Calculated properties

rock salt CdTe was studied in PBEsol, where its D(E) averaged from about 0.2 eV below to about 0.2 eV above EF equals 0.441 states/eV per atom, its average vF equals 6.047 10⁵ m/s and its relative energy vs. the sphalerite-type polymorph equals 115.2 meV/atom.
Within r²SCAN, RbLi3F4 [#190] is found to have a theoretical density of 2.61 g/cc, a signed distance to the hull of all other phases (positive above) of 50 meV/atom and an atomisation energy per atom of 4.17 eV atom⁻¹.